Computed values

[PBEsol] Ce3Ga2B12 in Cmmm: mean strength of the 4f shell's mixing over the 3 eV below the Fermi level = 92 meV